DFT results

SrMgCoF6 (strontium magnesium cobalt fluoride) (space group P-31c, trigonal) | r2SCAN+U shifted to the HSE06 gap | index of refraction at 589 nm for light polarized perpendicular to the c-axis 1.44 | index of refraction for c-polarized light (589 nm) 1.43